Calculations on tetragonal F8 K2 Na1 Pu1 (#139) with DFT-r2SCAN yield a μ_0M_s of 0.19 T.

Calculations on monoclinic Fe1 O8 Tc2 (#12) with r²SCAN+rVV10 yield a μ_0M_s of 0.30 T and a spin polarization of the density of states at the Fermi level of -100 %.

With DFT-r2SCAN, we obtain for monoclinic Eu2 Ge1 S4 (#11) a μ_0M_s of 0.96 T.

Calculations on RbPuCl5 (C2/c) with r²SCAN+U yield a μ_0M_s of 0.19 T.

With r²SCAN+rVV10, we obtain for AmOI (P4/nmm) a μ_0M_s of 0.95 T and a spin polarization of the density of states at the Fermi level of 100 %.

Calculations on tetragonal Br5 Mn1 Tl2 (#123) with r²SCAN+U+rVV10 yield a μ_0M_s of 0.18 T and a spin polarization of the density of states at the Fermi level of 100 %.

With DFT-r2SCAN, we obtain for orthorhombic Au5 Cu6 Mn1 (#71) a μ_0M_s of 0.28 T and a spin polarization of the density of states at the Fermi level of -13 %.

With DFT-r2SCAN, we obtain for orthorhombic Co1 Fe1 Hf1 (#74) a μ_0M_s of 0.80 T and a spin polarization of the density of states at the Fermi level of -32 %.